Crystal	Symmetry	Theory	Shortest U–N distance [Å]	Shortest Np–N distance [Å]	Shortest Rb–N distance [Å]
Rb2UNpN4	P2/m	DFT (r2SCAN)	2.25	2.29	3.05